First-principles data

The (100) surface of Zn5S3Se2 (Imm2) (5.8 Å film) was studied in N12, where its surface ionization potential equals 5.8 eV.
Within r2SCAN with spin–orbit coupling, n-type carriers in shortite Na2Ca2(CO3)3 is found to have a maximum PF/τ at room temperature of 3.5 ×10¹⁰ W/(m K² s), a maximum PF/τ at 600 K of 9.3 ×10¹⁰ W/(m K² s) and a maximum PF/τ at 900 K of 15 ×10¹⁰ W/(m K² s).
Within r2SCAN+rVV10, tetragonal cobalt(II) selenide (#129) is found to have an interband contribution to ε2 at 0.5 eV of 32, an interband contribution to ε2 at 0.75 eV of 16, an interband contribution to ε2 at 1 eV of 10, an interband contribution to ε2 at 1.25 eV of 16, an interband contribution to ε2 at 1.5 eV of 17 and an interband contribution to ε2 at 2 eV of 10.
F-43m BAs(111)B on P63/mmc BN(0001) was studied in r2SCAN+rVV10 with HSE06 band edges, where its VBO (BAs − BN) equals 1.32 eV and its CBO (BAs − BN) equals -2.44 eV.